Simulation summary

With r2SCAN, we obtain for orthorhombic Sr₅Ga₆ (Cmmm) (remark: metallic, and in good metals electrons carry most of the heat) a B/G of 1.61, a P-wave velocity V_P of 3.82 km s⁻¹, a speed of sound (transverse waves) of 2.23 km s⁻¹, an average speed of sound of 2.47 km s⁻¹, a characteristic Debye temperature Θ of 238 K and a κ_min of 0.48 W/m·K.
Calculations on monoclinic C₉H₈AgN₅O₃S₂ (P2₁) with r²SCAN+rVV10 yield a B/G of 3.02, a P-wave velocity V_P of 3.26 km s⁻¹, a speed of sound (transverse waves) of 1.56 km s⁻¹, an average speed of sound of 1.76 km s⁻¹, a characteristic Debye temperature Θ of 238 K and a κ_min of 0.73 W/m·K.